crystal, space group, functional, result
rhombohedral PuPt5, "R3m, no. 160", PBEsol, volume of the unit cell (hexagonal axes) 305.5 Å³; number of formula units Z 3
monoclinic RbSnS4, "P2_1/c, no. 14", r2SCAN+rVV10, volume of the unit cell 1342 Å³; number of atoms in the cell 48
tetragonal HfTaSi, "P4/nmm, no. 129", MS2, volume of the unit cell (6 atoms) 104.8 Å³
orthorhombic Ca2Ni4B4ON, "Cmmm, no. 65", BEEF-vdW, volume of the unit cell (24 atoms) 259.2 Å³